Calculated properties

Formula & Symmetry & Theory & Difference between the direct and fundamental band gaps (HSE06+SOC) [eV] & E$_{g}$(HSE06) − E$_{g}$(HSE06+SOC) [eV] \\
\hline
BaSiTeO6 & P312 & HSE06 with spin-orbit coupling & 0.21 & 0.01 \\